Calculated properties

With r²SCAN+rVV10, we obtain for Na2Pb3I8 (space group C2/m) a NN Na–I separation of 3.10 angstrom and a NN Pb–I separation of 3.14 angstrom.